DFT results

Ca3Ni2Ge8 (space group Cmmm) / r2SCAN / imaginary part of the interband dielectric function at 3 eV: 14 / imaginary part of the interband dielectric function at 5 eV: 8.2
monoclinic IrNi (space group C2/m, no. 12) / r2SCAN / ρλ product along the least favorable axis: 11.8 ×10⁻¹⁶ Ω m²
triclinic C$_{17}$H$_{16}$Br$_2$N$_2$O$_2$Zn (space group P$\bar{1}$, no. 2) / r²SCAN+rVV10 / mean atoms-in-molecules (AIM) charge on N: -1.21 e / mean atoms-in-molecules (AIM) charge on H: 0.07 e / mean atoms-in-molecules (AIM) charge on Zn: 1.33 e / mean atoms-in-molecules (AIM) charge on C: 0.16 e / mean atoms-in-molecules (AIM) charge on O: -1.26 e / mean atoms-in-molecules (AIM) charge on Br: -0.11 e
tetragonal Cu$_2$S$_4$SnZn (space group I$\bar{4}$, no. 82), F substituting for S / HSE06 / (+1/-1) charge transition level above the VBM: 0.86 eV / (+1/-1) charge transition level below the CBM: 0.44 eV
triclinic LaNaO$_8$S$_2$ (space group P$\bar{1}$, no. 2) / r2SCAN / B/G: 2.16 / longitudinal wave speed c$_L$: 5.29 km s⁻¹ / shear-wave speed c$_s$: 2.83 km s⁻¹ / average acoustic velocity: 3.16 km s⁻¹ / Debye temperature: 405 K / minimum lattice thermal conductivity: 1.1 W m-1 K-1
SrPd4Ge12 (space group Im-3) / r2SCAN (remark: metallic, and in good metals electrons carry most of the heat) / B/G: 10.5 / longitudinal wave speed c$_L$: 3.95 km s⁻¹ / shear-wave speed c$_s$: 1.15 km s⁻¹ / average acoustic velocity: 1.31 km s⁻¹ / Debye temperature: 145 K / minimum lattice thermal conductivity: 0.48 W m-1 K-1
Ga(010)/SrHfO$_3$(001) interface / r²SCAN+rVV10 with HSE06 band edges / Schottky barrier to the conduction band: 1.96 eV
B2 DySb / r²SCAN+rVV10 / ε$_1$ at 633 nm: 6.2 / imaginary part of the dielectric constant at a wavelength of 633 nm: 5.7